rhombohedral KNiAsO₄ in R-3, rhombohedral | r²SCAN+U | magnetic moment 0.00 μB per formula unit
orthorhombic BaGd₂ZnO₅ in Pnma, orthorhombic | DFT (LDA) | total magnetic moment 0.00 μB/formula unit
monoclinic Sc₂Ti₃Si₄ in P2₁/c, monoclinic | r²SCAN+rVV10 | magnetic moment per formula unit 0.00 μB
orthorhombic MgIn₂GeN₄ in Pmn2₁, orthorhombic | optB86b-vdW | magnetic moment 0.00 μB/formula unit
orthorhombic YAg₂Ga in Pmma, orthorhombic | DFT-r2SCAN | magnetic moment 0.00 μB/formula unit
hexagonal Ni₇Ge in P-6m2, hexagonal | DFT-PBEsol | magnetic moment 2.36 μB/formula unit
tetragonal La₂MgTe₄ in I-42d, tetragonal | r²SCAN+rVV10 | total spin moment 0.00 μB per formula unit
trigonal Zr₂CrN in P-3m1, trigonal | DFT-PBEsol | net magnetic moment 0.00 μB per formula unit
tetragonal HgCdSiSe₄ in I-4, tetragonal | r²SCAN+rVV10 | magnetic moment 0.00 μB per formula unit
quaternary Heusler MnCoNiSn | DFT-r2SCAN | net magnetic moment per formula unit 5.96 μB
triclinic Na₂Co₅O₁₀ in P-1, triclinic | r²SCAN+U+rVV10 | net moment per formula unit 0.00 μB
rhombohedral SmNaO₂ in R-3m, rhombohedral | DFT-PBEsol (remark: other calculations of this phase find no net moment) | total magnetic moment 5.0 μB per formula unit
orthorhombic KAgZrS₃ in Cmcm, orthorhombic | DFT-r2SCAN | total spin moment 0.00 μB per formula unit
orthorhombic CeSi in Cmcm, orthorhombic | DFT-r2SCAN (remark: the magnetic order is undecided) | total magnetic moment 1.17 μB per formula unit
perovskite-type AgTiO₂F | DFT-r2SCAN | total spin moment per formula unit 0.00 μB
rhombohedral CaLa₂Rh in R-3m, rhombohedral | DFT-r2SCAN | magnetic moment 0.45 μB/formula unit